V3Cu in Cmmm
functional: r2SCAN
Drude plasma energy: 5.3 eV
vF,rms: 0.39 ×10⁶ m/s
logarithmic average phonon frequency ω_log: 22 meV
Allen–Dynes root-mean-square phonon frequency ω2: 25 meV
EPC constant λ × second moment of the phonon energy ⟨ω²⟩: 400 meV²
phonon energy ħω where cumulative λ(ω) reaches λ/2: 25 meV